First-principles data

DFT (r2SCAN) predicts that Ca5SrO6 in C2/m has an average vibrational frequency of the strontium atoms of 163 cm⁻¹, an average vibrational frequency of the calcium atoms of 232 cm⁻¹ and an average vibrational frequency of the oxygen atoms of 338 cm⁻¹.
DFT (r2SCAN) predicts that Sr2Pt3AgIn4 in P-4m2 has a formation energy per atom of -0.69 eV/atom.
r2SCAN+rVV10 gives NiS(02-21) [R3m] on LiAlGe(110) [F-43m] (remark: this method failed a lab check: work of separation) a separation work of 1.46 J/m2.
DFT (r2SCAN) predicts that PdGaSb in P42/mmc has a spectral width of the indefinite-permittivity range of 0.00 eV and an average imaginary part of the interband relative permittivity (800–2500 nm) of 32.
r2SCAN+rVV10 predicts that ScNH3Br3 in P-1 has a hydrostatic pressure coefficient of the energy gap of -173 meV/GPa, a theoretical band gap volume deformation potential of 2.36 eV, a theoretical V(∂E_g^dir/∂V) of 2.23 eV and a bulk modulus under hydrostatic loading of 13.7 GPa.
DFT (r2SCAN) gives Al2Au7Cu in I4/mmm a Cu 3d PDOS at E_F (states/eV/Cu atom) of 0.11, an Au 5d PDOS at E_F (states/eV/Au atom) of 0.090 and an Al 3p PDOS at E_F (states/eV/Al atom) of 0.46.
r2SCAN+D3(BJ) predicts that InSbS3 in C2/m has a formation energy per atom of -0.53 eV/atom.
DFT (r2SCAN) predicts that NpSc3Na4Se8 in R-3m has a formation energy per atom of -1.81 eV/atom.
r2SCAN+rVV10 predicts that the (1-11) surface of C18H20CuN4O6 in P-1 (ending in H over OH4) has a position of filled surface states above the valence band edge of 0.19 eV and a mean of the two principal surface stresses (tension positive) of 0.2 N/m.
DFT (r2SCAN) predicts that AgB3O5 in Pna21 has a volume per atom of 9.3 Å³/atom.
r2SCAN+D3(BJ) predicts that AlAgAu2 in P4/mmm has a density of states within about 0.2 eV of the Fermi energy of 0.245 states/eV per atom and a mean Fermi speed of 11.34 10⁵ m/s.
r2SCAN with the coupling to phonons predicts that V4TiC4 in C2/m (spin-orbit: if heavy) has a r2SCAN electronic specific heat coefficient γ, including any spin-orbit correction of 11.81 mJ/(mol K²).
DFT (r2SCAN) gives GaMoHf in Imma an occupation n_4p per Ga atom of 2.3 and a centroid of the occupied Ga 4p PDOS (E_F = 0) of -3.33 eV.
r2SCAN+rVV10 with HSE06 band edges predicts that GaS(0001) [P63/mmc] deposited on ZrO2(111) [Fm-3m], coincidence cell 2 has an E_v(GaS) - E_v(ZrO2) of 1.83 eV and an E_c(GaS) - E_c(ZrO2) of -0.887 eV.
DFT (r2SCAN) predicts that GaSrBa2 in P4/mmm has a single-crystal elastic constant C11 of 34.3 GPa, a single-crystal elastic constant C12 of 7.0 GPa, a single-crystal elastic constant C13 of 9.2 GPa, a single-crystal elastic constant C33 of 20.3 GPa, a single-crystal elastic constant C44 of 9.9 GPa and a single-crystal elastic constant C66 of 11.1 GPa.
r2SCAN+U gives Rb2NpSi3O9 in P63/m an energy above the ground-state hull of 0.0 meV atom⁻¹ and a mass density of 4.44 g/cc.